Calculated properties

Task: estimate the r²SCAN result for W3FeB4 (space group Pmm2, No. 25).
Answer: magnetic moment per formula unit 0.00 μB